First-principles data

a search for hops corrected in HSE06 (with a learned potential, which alone relaxed some or all structures) predicts that Ho2Ge2O7 pyrogermanate has a lowest barrier to long-range interstitial Cu migration with the HSE06 hybrid functional of 1.34 eV.